Calculated properties

compound; symmetry; theory; electron DOS mass mde [m_0]; NC (300 K) [cm^-3]; energy distance to the next-lowest conduction band with the same spin orientation [eV]; opposite-spin CB edge relative to the overall CB minimum [eV]; effective mass of holes [m_0]; hole DOS effective mass [m_0]
Ni2Mn3TiP6O24; P1, no. 1; r2SCAN+U; 1.6; 5e+19; 0.22; 0.79; 12; 11